According to PBEsol, tetragonal Al7YN8 (space group P4/mmm) has a unit cell volume (Z = 1) of 148.9 Å³ and a volume per atom of 9.307 Å³.
According to r2SCAN, orthorhombic CuRhBa2As2 (space group Pmmn) has a unit cell volume (12 atoms) of 302.4 Å³.
According to r2SCAN, rhombohedral Ba4O3 (space group R-3m) has a unit cell volume (hexagonal axes, Z = 3) of 550.8 Å³.
At the PW91 level, cubic Al4ZnMgO8 (space group F-43m) shows a unit cell volume of 549.3 Å³ and a number of formula units Z of 4.
At the r2SCAN level, La2Al3Sn3 (space group Pmmm) shows a unit-cell volume of 199.4 Å³, a number of formula units Z of 1 and a volume per atom of 24.93 Å³.
At the PBEsol level, cubic PtCo3Si8 (space group Pm-3m) shows a cell volume (Z = 1) of 159.3 Å³.
At the MACE-MPA-0 (machine-learned potential) level, tetragonal TiZrPb2O6 (space group P4/mmm) shows a volume of the conventional unit cell (10 atoms) of 137.8 Å³.
According to vdW-DF2, CdTiO3 (space group R3c) has a unit cell volume (hexagonal axes, 30 atoms) of 374.5 Å³ and a volume per atom of 12.48 Å³.
According to r2SCAN, LuSc2CuO6 (space group P-1) has a unit cell volume (Z = 1) of 113.6 Å³.
At the PBEsol level, tetragonal AlZn2Ti3 (space group P4/mmm) shows a unit cell volume of 90.67 Å³ and a number of atoms in the cell of 6.
According to r2SCAN, orthorhombic GaIn5P5As (space group Pmm2) has a unit cell volume (12 atoms) of 302.6 Å³.
According to r2SCAN, TlBF4 (space group I41/amd) has a volume of the conventional unit cell of 361.2 Å³ and a number of formula units Z of 4.
According to r2SCAN, YMgAu4Ga2 (space group R-3m) has a cell volume V (hexagonal axes, 24 atoms) of 447.8 Å³.
According to r2SCAN, chalcopyrite MgSiP2 has a unit-cell volume (Z = 4) of 333.7 Å³ and a volume per atom of 20.86 Å³.
According to MACE-MPA-0 (machine-learned potential), monoclinic Pd4Si3Ge (space group Pm) has a cell volume of 120.8 Å³ and a number of formula units Z of 1.
At the r2SCAN level, cubic OsCoHf2 (space group Fm-3m) shows a cell volume of 266.4 Å³ and a number of atoms in the cell of 16.